First-principles data

[r²SCAN+rVV10] As2 Cl9 Rb3 in Pnma: unit cell volume = 1536 Å³, number of atoms in the cell = 56, volume per atom = 27.42 Å³
[DFT (LDA)] Cu4 La1 Si4 Sr1 in Cmmm: unit cell volume (Z = 2) = 324.6 Å³
[DFT-r2SCAN] Be1 H4 Li2 in Fd-3m: unit cell volume = 412.2 Å³, number of atoms in the cell = 56
[DFT-PBEsol] As2 Ga3 P1 in Imm2: unit cell volume (Z = 2) = 261.2 Å³
[r²SCAN+rVV10] As1 Br6 Cs2 K1 in Fm-3m: unit cell volume (40 atoms) = 1470 Å³
[DFT-r2SCAN] Ga11 Re10 Si9 in P2: unit cell volume (30 atoms) = 410.1 Å³, volume per atom = 13.67 Å³
[DFT-r2SCAN] Ga1 Sb1 in R-3m: unit cell volume (hexagonal axes) = 348.9 Å³, number of atoms in the cell = 12, volume per atom = 29.08 Å³
[r²SCAN+U+rVV10] HgMnBr3 in C2/m: unit cell volume (20 atoms) = 555.2 Å³
[SevenNet-0 (machine-learned potential)] Mg2 Se3 Ta1 in P-3m1: unit cell volume (6 atoms) = 114.8 Å³
[optPBE-vdW] InGaS2Te in Cc: unit cell volume (Z = 4) = 594.2 Å³
[DFT-r2SCAN] Li1 Mn1 Pd2 in P-6m2: unit cell volume (4 atoms) = 58.52 Å³, volume per atom = 14.63 Å³
[DFT-r2SCAN] Na1 Se6 Sn3 in C2/m: unit cell volume (20 atoms) = 571.2 Å³